Simulation summary

Task: estimate the HSE06 result for the (001) surface of Sr2Ca(BO3)2 (C2/m) (ending in Sr over 2 O, from the bulk band edges).
Answer: surface electron affinity -0.09 eV

Q: What does r²SCAN give for La3IrGa (P-1)?
A: The formation energy is -0.63 eV/atom.

Task: estimate the r2SCAN with HSE06 band edges result for In_{Zn} in Ruddlesden-Popper K3Zn2F7 (at the defect's most favorable μ limit).
Answer: formation energy with Fermi level at valence band top (charge +1) -3.37 eV, formation energy with Fermi level at valence band top (charge 0) 2.18 eV and formation energy with Fermi level at valence band top (charge -1) 6.87 eV

Task: estimate the MS-PBEl result for a 2D form of LaH2I (P-3m1) (layer count 2).
Answer: electron effective mass 1.22 m_e

Q: What does r²SCAN give for Ba2PdCuAl6 (R-3m)?
A: The quadrupole coupling size (Pd) is 2.89 MHz, the highest NQR line (Pd) is 0.867 MHz, the field gradient Vzz (Cu) is 0.98 ×10²¹ V/m², the field gradient's asymmetry (Cu) is 0.00, the quadrupole coupling size (Cu) is 5.20 MHz and the highest NQR line (Cu) is 2.60 MHz.

Q: What does r2SCAN+rVV10 give for RbKAgAs (Ama2)?
A: The formation energy is -0.47 eV/atom.

Q: What does r2SCAN+rVV10 shifted to the HSE06 gap give for CuInI3Br (P1)?
A: The refractive index at long wavelengths is 2.15, the electronic permittivity is 4.62, the refractive index at 589 nm is 2.30, the birefringence at long wavelengths is 0.071, the birefringence at 589 nm is 0.112 and the onset of direct absorption at 1 per μm is 2.51 eV.

Task: estimate the r2SCAN with HSE06 band edges result for Cr_{Hf} in Cu2HfTe3 (C2/m) (at the defect's most favorable μ limit) (remark: further charges may be stable).
Answer: formation energy with Fermi level at valence band top (charge -1) 0.63 eV and formation energy with Fermi level at valence band top (charge -2) 1.63 eV

Task: estimate the r2SCAN+D3(BJ) result for a 2D form of ErHCl.
Answer: formation energy -1.79 eV/atom

Q: What does GFN1-xTB (tight binding) give for ordered AlP0.5As0.5 (P3m1)?
A: The volume is 21.4 Å³/atom.

Task: estimate the r2SCAN+rVV10 result for a-Al2O3–BaO (50.4 mol% Al2O3, 49.6 mol% BaO) (remark: a learned potential made the glass).
Answer: Cahill-Pohl minimum thermal conductivity at 300 K 0.83 W/(m K), Cahill-Pohl minimum thermal conductivity at high temperature 0.92 W/(m K), longitudinal speed of sound 4.95 km/s and transverse speed of sound 2.63 km/s

Q: What does r²SCAN give for Zr6NbZn (Fmmm)?
A: The states at the Fermi level is 1.07 per eV per atom.

Task: estimate the r²SCAN result for Pb2TiF8 (C2/m).
Answer: energy above hull 0.0 meV/atom, cohesive energy 4.67 eV/atom, density 5.80 g/cm³ and formation energy with spin-orbit coupling -3.025 eV/atom

Q: What does r²SCAN give for MgZrAl (P-62m)?
A: The quadrupole coupling size (Zr) is 50.8 MHz and the highest NQR line (Zr) is 15.2 MHz.

Task: estimate the SevenNet-0 (machine-learned potential) result for Pb3Sn2S2Se3 (R3m) (-1.5% biaxial strain in (11-20), no Poisson relaxation) (remark: without LO-TO splitting).
Answer: highest zone-center phonon 202 cm-1

Q: What does r2SCAN+D3(BJ) give for a sheet of BSe (P-3m1) (3 layers)?
A: The hole mass (harmonic mean over directions) is 3.876 m_e.